Calculated properties

Al1 Ge1 Mn1 (Cm) | r2SCAN | bulk modulus K: 82 GPa
Ga3 Pd1 (Cmcm) | r2SCAN | bulk modulus K: 100 GPa
Au2 Br6 Te1 (R-3) | MACE-MPA-0+D3(BJ) (machine-learned potential) | bulk modulus K: 15 GPa
Co1 O5 Sn2 (Cmcm) | r2SCAN+U | bulk modulus K: 162 GPa
Hf1 N1 Nb1 O3 (P2_1) | r2SCAN | bulk modulus K: 224 GPa
Ga2Al2P3Sb (P3m1) | GFN1-xTB (tight binding) | bulk modulus K: 67 GPa
Ba1 Ge2 Pt2 (C2/m) | r2SCAN | bulk modulus K: 63 GPa
N1 Ni2 (P4/mmm) | r2SCAN | bulk modulus K: 248 GPa